DFT results

1. Ti2C (dititanium carbide) (P-31m, no. 162): GGA-PBEsol cell volume V 114.3 Å³, number of formula units Z 3, volume per atom 12.70 Å³
2. NiP2 (nickel diphosphide) (Pnnm, no. 58): GGA-PBEsol cell volume V (6 atoms) 80.58 Å³, volume per atom 13.43 Å³
3. half-Heusler PdYSb: optB86b-vdW cell volume V 281.9 Å³, number of atoms in the cell 12, volume per atom 23.50 Å³
4. rhombohedral cesium germanium bromide (R3m, no. 160): r2SCAN+rVV10 cell volume V (hexagonal axes, 15 atoms) 520.2 Å³
5. Mg3Pd4Al2 (P-3m1): r2SCAN meta-GGA cell volume V (9 atoms) 138.5 Å³
6. V3Fe5 (Im-3m): r2SCAN meta-GGA cell volume V 195.0 Å³, number of atoms in the cell 16, volume per atom 12.19 Å³
7. PdS2 (palladium disulfide) (P-3m1, no. 164): DFT-LDA cell volume V 47.94 Å³, number of formula units Z 1, volume per atom 15.98 Å³
8. Pa2BaCs2O7 (I4/mmm, no. 139): r2SCAN meta-GGA cell volume V 471.4 Å³, number of formula units Z 2
9. Sn (Fm-3m): PET-OMAD-S (machine-learned potential) cell volume V (4 atoms) 105.2 Å³, volume per atom 26.30 Å³
10. GeSi2N4 (Pm, no. 6): PET-OMat-S (machine-learned potential) cell volume V (14 atoms) 157.9 Å³, volume per atom 11.28 Å³
11. SrSiO3 (Pm-3m): r2SCAN meta-GGA cell volume V (Z = 1) 48.95 Å³
12. Cu8AuAgHf2 (P-4m2, no. 115): r2SCAN meta-GGA cell volume V (Z = 1) 163.8 Å³